Computed values

r²SCAN run on Ti3NbZn (C2/m) (remark: metallic, and in good metals electrons carry most of the heat) finished: bulk over shear modulus = 2.93, longitudinal sound speed = 5.17 km/s, transverse sound speed = 2.50 km/s, mean sound speed = 2.81 km/s, Debye temperature = 327 K, minimum lattice thermal conductivity = 0.86 W/(m K)